Computed values

compound, symmetry, theory, unit cell volume [Å³], number of atoms in the cell
Pd2TeSe3, P21, DFT (PBEsol), 246.1, 12